Computed values

Formula	Symmetry	Method	Result
Sc2SiSe	R-3m, No. 166	r²SCAN-L	density of states N(E) averaged over approximately EF ± 0.2 eV 0.192 states/eV per atom; average Fermi velocity 5.133 10⁵ m/s
RhRuZr4	P4/mmm, No. 123	revTPSS	density of states N(E) averaged over approximately EF ± 0.2 eV 0.790 states/eV per atom